Computed values

scandium manganese silicide (ScMnSi) (space group No. 189) | r2SCAN meta-GGA | magnetic moment 0.00 μB per formula unit
strontium nickel germanide (SrNi3Ge2) (space group No. 194) | r2SCAN meta-GGA | total spin moment per formula unit 0.00 μB
Li3LaAs2 (space group P-3m1) | r2SCAN meta-GGA | net magnetic moment 0.00 μB/formula unit
sodium thallium rhodium fluoride (NaTl2RhF6) (space group No. 225) | DFT (PBE) | total magnetic moment 0.00 μB per formula unit
scandium titanium oxide (Sc11TiO16) (space group No. 139) | r2SCAN meta-GGA (remark: the magnetic order is undecided) | net magnetic moment 0.40 μB per formula unit
TaIrCo4 (space group F-43m) | r2SCAN meta-GGA | total magnetic moment 7.49 μB/formula unit
CaMnIrGe2 (space group I-4m2) | HISS (remark: other calculations of this phase find no net moment) | total spin moment 3.51 μB/formula unit
BiMg2InO6 (space group R3) | HSE06 hybrid DFT | total magnetic moment per formula unit 0.00 μB
potassium copper tin antimonide (K4Cu4Sn5Sb7) (space group No. 160) | r2SCAN meta-GGA | total magnetic moment per formula unit 0.00 μB
lanthanum tin oxide (La2SnO) (space group No. 129) | r2SCAN+rVV10 | total magnetic moment 0.00 μB/formula unit
cadmium nickel oxide (CdNiO2) (space group No. 156) | HSE06 hybrid DFT (remark: another spin order may be lower) | net moment 2.02 μB/formula unit
nickel niobium oxide (NiNb2O6) (space group No. 136) | HSE06 hybrid DFT | magnetic moment per formula unit 0.00 μB
iron chromium selenide (Fe2CrSe4) (space group No. 2) | r2SCAN meta-GGA | net moment per formula unit 0.00 μB
yttrium chromium oxide (YCrO3) (space group No. 62) | DFT (PBEsol) (remark: not the ground state) | net magnetic moment 3.0 μB per formula unit
CrTiSiN (space group R3m) | GAM (remark: another spin order may be lower) | net magnetic moment 2.36 μB/formula unit
intermetallic Na2PtBe (space group No. 194) | r2SCAN+rVV10 | magnetic moment 0.00 μB/formula unit
TaS2 (space group P63/mmc) | DFT (PBE) | net moment 0.00 μB per formula unit
potassium copper fluoride (K2CuF5) (space group No. 123) | r2SCAN meta-GGA | magnetic moment 0.00 μB per formula unit
Mn2GaN (space group P63/mmc) | SCAN | total spin moment per formula unit 0.00 μB
GdO(NO2) (space group Cmme) | r2SCAN+rVV10 | net moment per formula unit 0.00 μB
copper iron rhodium oxide (Cu5FeRh6O13) (space group No. 156) | r2SCAN+U (remark: the magnetic order is undecided) | total magnetic moment 0.00 μB/formula unit
CrGeNbO6 (space group No. 102) | r2SCAN+U | total spin moment per formula unit 0.00 μB
iron hafnium telluride (FeHfTe) (space group No. 216) | r2SCAN meta-GGA | net magnetic moment 0.00 μB per formula unit
intermetallic NbVCo4 (space group No. 216) | DFT-LDA | total spin moment 0.00 μB per formula unit